At the r2SCAN+U level, Ca2CoNpO6 (space group P21/c) shows a unit-cell volume of 253.0 Å³ and a number of formula units Z of 2.
According to DFT (r2SCAN), BaIr<sub>2</sub> (space group P6/mmm, No. 191) has a unit cell volume (Z = 1) of 77.73 Å³.
According to DFT (PBEsol), Sc2InAl2GaN6 (space group Pm) has a volume of the unit cell (Z = 1) of 122.0 Å³.
According to PET-OMAD-S (machine-learned potential), W<sub>4</sub>SiGe<sub>7</sub> (space group Imm2, No. 44) has a cell volume (24 atoms) of 353.1 Å³.
At the DFT (PBEsol) level, Pb<sub>3</sub>ZrNb<sub>2</sub>O<sub>9</sub> (space group P4mm, No. 99) shows a conventional cell volume of 204.5 Å³, a number of formula units Z of 1 and a volume per atom of 13.64 Å³.
At the DFT (r2SCAN) level, Y<sub>3</sub>Ag<sub>2</sub>Ga<sub>4</sub> (space group C2/m, No. 12) shows a unit cell volume of 374.8 Å³ and a number of atoms in the cell of 18.
According to r2SCAN+rVV10, PbTmBiS4 (space group Pnma) has a unit cell volume (28 atoms) of 687.4 Å³.
At the PET-OMat-S (machine-learned potential) level, yttrium disulfide (space group C2/m, No. 12) shows a conventional cell volume of 276.9 Å³ and a number of formula units Z of 4.
At the B3LYP level, BaNd<sub>2</sub>CuO<sub>5</sub> (space group P4/mbm, No. 127) shows a unit cell volume of 271.4 Å³ and a number of formula units Z of 2.
At the DFT (PBEsol) level, ZrPd<sub>5</sub>In (space group P4/mmm, No. 123) shows a unit cell volume (Z = 1) of 119.0 Å³ and a volume per atom of 17.01 Å³.
According to DFT (r2SCAN), Rb2AuAs (space group Cmcm) has a cell volume V of 527.2 Å³ and a number of formula units Z of 4.
According to DFT (PBE), CaSrHf<sub>2</sub>O<sub>6</sub> (space group P4/mmm, No. 123) has a conventional cell volume of 141.1 Å³, a number of formula units Z of 1 and a volume per atom of 14.11 Å³.
At the DFT (PBEsol) level, SrSnTe<sub>3</sub> (space group P6<sub>3</sub>/mmc, No. 194) shows a cell volume (Z = 2) of 328.3 Å³.
According to r2SCANh, PbHgP<sub>2</sub>Se<sub>6</sub> (space group P2<sub>1</sub>, No. 4) has a volume of the conventional unit cell of 550.2 Å³ and a number of formula units Z of 2.
At the DFT (PBEsol) level, Mg2HgZnSe2S2 (space group C2) shows a unit-cell volume of 383.4 Å³ and a number of formula units Z of 2.
At the DFT (PBEsol) level, Ir<sub>2</sub>PtNi (space group I-4m2, No. 119) shows a volume of the unit cell of 107.4 Å³, a number of formula units Z of 2 and a volume per atom of 13.43 Å³.
At the rev-vdW-DF2 level, WSnSSe<sub>2</sub>Te (space group P3m1, No. 156) shows a cell volume (Z = 2) of 281.0 Å³.
According to DFT (r2SCAN), La<sub>2</sub>WO<sub>6</sub> (space group I-42m, No. 121) has a conventional cell volume of 299.5 Å³ and a number of atoms in the cell of 18.
According to PET-OMat-S (machine-learned potential), α-disodium molybdate has a volume of the unit cell of 780.1 Å³ and a number of atoms in the cell of 56.
At the r2SCAN+rVV10 level, NaThIr<sub>3</sub>Si<sub>3</sub> (space group P4/nmm, No. 129) shows a volume of the unit cell of 284.8 Å³ and a number of formula units Z of 2.
According to DFT (r2SCAN), Sn5S2Se2Te (space group R3m) has a cell volume (hexagonal axes, 30 atoms) of 830.8 Å³.
At the DFT (PBEsol) level, cubic cadmium peroxide (space group Pa-3, No. 205) shows a cell volume V of 148.8 Å³ and a number of atoms in the cell of 12.
At the DFT (r2SCAN) level, Ni<sub>2</sub>CuIn (space group I4/mmm, No. 139) shows a unit cell volume (Z = 2) of 103.6 Å³.
At the MACE-MPA-0 (machine-learned potential) level, K<sub>3</sub>Ta<sub>2</sub>BiO<sub>9</sub> (space group P-3m1, No. 164) shows a volume of the conventional unit cell of 207.7 Å³, a number of formula units Z of 1 and a volume per atom of 13.85 Å³.